IrTaO5 (space group Pnma)
functional: r²SCAN+rVV10
crystallographic density D_x: 10.60 g/cc
ΔE vs. competing phases: 23 meV atom⁻¹
cohesive energy (E_coh): 6.28 eV/atom
density of states at the Fermi energy: 0.12 per eV per atom

Y5C (space group C2/m)
functional: r²SCAN
crystallographic density D_x: 4.36 g/cc
ΔE vs. competing phases: 30 meV atom⁻¹
cohesive energy (E_coh): 4.88 eV/atom
density of states at the Fermi energy: 0.68 per eV per atom